Task: estimate the DFT-r2SCAN result for tetragonal Bi2AgLu (space group #129).
Answer: volume of the unit cell (8 atoms) 205.4 Å³ and volume per atom 25.67 Å³

Task: estimate the DFT-r2SCAN result for tetragonal Zn5Pd4Ru (space group #123).
Answer: conventional cell volume 138.5 Å³ and number of atoms in the cell 10

Q: What does DFT-PBEsol give for monoclinic YScO3 (space group #8)?
A: The unit cell volume (20 atoms) is 265.8 Å³ and the volume per atom is 13.29 Å³.

Task: estimate the DFT-r2SCAN result for tetragonal ZrHf2Sc2N5 (space group #139).
Answer: volume of the unit cell 231.4 Å³, number of atoms in the cell 20 and volume per atom 11.57 Å³

Task: estimate the r2SCAN+rVV10 result for monoclinic AlInTe3 (space group #14).
Answer: unit cell volume 677.4 Å³ and number of formula units Z 4

Task: estimate the DFT-PBEsol result for rhombohedral CsSbI6 (space group #166).
Answer: unit cell volume (hexagonal axes, 24 atoms) 1015 Å³ and volume per atom 42.31 Å³

Task: estimate the DFT (LDA) result for rhombohedral InBP2 (space group #160).
Answer: unit cell volume (hexagonal axes, 12 atoms) 209.2 Å³

Q: What does DFT-r2SCAN give for hexagonal NaGeP (space group #186)?
A: The unit cell volume is 129.5 Å³ and the number of formula units Z is 2.

Q: What does MACE-MPA-0 (machine-learned potential) give for spinel Al2CdO4?
A: The unit-cell volume (Z = 8) is 604.4 Å³.

Task: estimate the HSE06+D3 result for YBeCCl (space group Pmmn).
Answer: volume of the unit cell 118.1 Å³, number of formula units Z 2 and volume per atom 14.76 Å³

Task: estimate the DFT-r2SCAN result for monoclinic TiZr4N (space group #12).
Answer: unit cell volume 458.4 Å³ and number of atoms in the cell 24

Task: estimate the r2SCAN+rVV10 result for orthorhombic Sc2S3 (space group #70).
Answer: cell volume V 1684 Å³, number of atoms in the cell 80 and volume per atom 21.05 Å³